First-principles data

crystal, symmetry, functional, result
Ta2NbRu2Cu, "P4mm, tetragonal", r2SCAN meta-GGA, conventional cell volume (6 atoms) 93.45 Å³
CsLaNb2O7, "P4/mmm, tetragonal", DFT (PBEsol), conventional cell volume 169.2 Å³; number of formula units Z 1
SrLaCuSe3, "Cmcm, orthorhombic", r2SCAN+rVV10, cell volume 625.9 Å³; number of atoms in the cell 24; volume per atom 26.08 Å³
Th2Ru2Pb, "Cmmm, orthorhombic", rev-vdW-DF2, cell volume V (10 atoms) 238.2 Å³; volume per atom 23.82 Å³
Be2C, Fm-3m, r2SCAN+D3, unit-cell volume 79.32 Å³; number of formula units Z 4
Hf2TaNbGe2, "Immm, orthorhombic", BEEF-vdW, cell volume (12 atoms) 221.6 Å³; volume per atom 18.47 Å³
IrPd, "P-6m2, hexagonal", r2SCAN meta-GGA, unit-cell volume 29.19 Å³; number of atoms in the cell 2
NaYS2, R-3m, PET-MAD-S 1.6 (machine-learned potential), volume of the conventional unit cell (hexagonal axes) 272.5 Å³; number of atoms in the cell 12
TbScNb2O8, P2, DFT (PBEsol), unit cell volume (Z = 1) 139.1 Å³; volume per atom 11.59 Å³
ZrSiC2, "R3m, rhombohedral", PET-OMAD-S+D3(BJ) (machine-learned potential), volume of the unit cell (hexagonal axes) 155.3 Å³; number of atoms in the cell 12
Sn (elemental tin), "Cmce, orthorhombic", HSE06 hybrid DFT, cell volume V (16 atoms) 432.2 Å³; volume per atom 27.01 Å³
Al3O4F, "Cmcm, orthorhombic", r2SCAN meta-GGA, unit cell volume (Z = 4) 324.5 Å³
Ca5RhPd4, "P4/mmm, tetragonal", r2SCAN meta-GGA, volume of the conventional unit cell 210.0 Å³; number of formula units Z 1
Sb4Se3, "Pnma, orthorhombic", r2SCAN+D3(BJ), volume of the unit cell (28 atoms) 920.7 Å³
V8O15, P-1, r2SCAN+U, unit-cell volume (Z = 2) 462.3 Å³
Nb3ZnPt4, I4/mmm, DFT (PBEsol), volume of the unit cell 248.8 Å³; number of formula units Z 2